{"compound": "Mg2SiGeN4", "space_group": "Pc, #7", "method": "LDA", "remark": "doubtful: it includes the strain energy of another functional's geometry", "ΔH_mix relative to MgSiN2 (Pna21) and MgGeN2 (Pna21) [meV/atom]": 1.838}